* SmNiIn [P-62m]: r²SCAN average Bader volume per Sm atom 19.3 Å3, average Bader volume per Ni atom 19.5 Å3, average Bader volume per In atom 23.4 Å3